First-principles data

At the r2SCAN level, Ag₂O₄SiZn [Pc] shows a unit cell volume of 207.7 Å³, a number of atoms in the cell of 16 and a volume per atom of 12.98 Å³.